{"formula": "In3SnO6", "sg": "R-3", "case": "compare: mixture", "xc": "PBEsol against the same mixture relaxed again", "E(compound) − E(competing-phase mixture) in PBEsol [meV/atom]": 72}
{"formula": "CuZnS2", "sg": "R3m", "case": "compare: mixture", "xc": "PBEsol against the same mixture relaxed again", "E(compound) − E(competing-phase mixture) in PBEsol [meV/atom]": 46}